Task: estimate the r²SCAN result for InAu (space group P6_3/mmc, No. 194).
Answer: real part of the dielectric constant at a wavelength of 633 nm -23 and imaginary part of the dielectric function at 633 nm 21

Task: estimate the LDA result for CdLi4N2 (space group C2/m, No. 12) (biaxial ε_∥ = -2.4%, (0001) plane) (remark: doubtful).
Answer: effective mass of electrons 0.62 m_e

Task: estimate the r²SCAN result for Cu2SiSe3 (space group Cmc21).
Answer: electronic part of the relative permittivity (ε_el) 9.65, ε_0 − ε_∞ 1.75, refractive index (RI) 3.11, birefringence Δn 0.214, reflectivity below the band gap 0.263 and α_e 22.0 Å³ per formula unit

Q: What does GGA-PBEsol give for O on the N site in rocksalt ZrN (1-in-27 replacement)?
A: The N(E) within ~0.4 eV of E_F is 0.325 states/eV per atom.

Task: estimate the r²SCAN result for Na3H2At (space group I4/mmm, No. 139).
Answer: E_above_hull 27 meV/atom, crystal density 3.68 g/cm^3 and SOC-corrected formation energy -0.552 eV atom⁻¹

Q: What does r²SCAN give for HfCuRbSe2S (space group Cmcm, No. 63) (at 300 kelvin)?
A: The phonon thermal conductivity is 2.1 W/mK, the k_L (no isotope scattering) is 2.1 W/mK, the lattice thermal conductivity including grain-boundary scattering (100 nm grains) is 1.7 W/mK, the lattice thermal diffusivity is 1.3 mm²/s, the constant-volume heat capacity is 1.64 MJ/(m³ K) and the anharmonic phonon line width in % of frequency (heat-capacity-weighted average) is 3.7.

Q: What does Boltzmann equation in PET-OMat, on a structure that the potential relaxed and DFT didn't give for NiBF5 (space group C2/c, No. 15) (temperature: 300)?
A: The phonon ⟨Γ/ω⟩ at 300 K (MLIP, BTE) is 16.47 %.

Q: What does DD-RSH-CAM give for Li on the Ca site in anti-Ruddlesden-Popper Ca4Sb2O (4c site (0, 0.5, 0))?
A: The ε(0/-) − E_v is 0.01 eV and the E_c − ε(0/-) is 1.72 eV.